r2SCANh run on KRb2BP2 (space group I4/mmm) finished: cell volume V = 426.6 Å³, number of formula units Z = 2
r2SCAN+U run on AcFePuO6 (space group P312, no. 149) finished: cell volume V (9 atoms) = 135.9 Å³
DFT (r2SCAN) run on LiSc4Ru3 (space group P4/mmm, no. 123) finished: cell volume V = 145.2 Å³, number of formula units Z = 1, volume per atom = 18.15 Å³
r2SCAN+U run on Cu2InO4 (space group I4_1/a, no. 88) finished: cell volume V (28 atoms) = 289.2 Å³
DFT (PBEsol) run on Y2Au2ZnHg2 (space group Cm, no. 8) finished: cell volume V = 293.2 Å³, number of atoms in the cell = 14, volume per atom = 20.94 Å³
DFT (PBEsol) run on LaCu2SiAs (space group I4mm) finished: cell volume V (Z = 2) = 171.4 Å³
DFT (PBEsol) run on Sn2SiGe3 (space group I-4m2, no. 119) finished: cell volume V (Z = 2) = 311.2 Å³, volume per atom = 25.93 Å³
optB86b-vdW run on RuPt2CuAl2 (space group P-4m2) finished: cell volume V = 100.3 Å³, number of formula units Z = 1, volume per atom = 16.72 Å³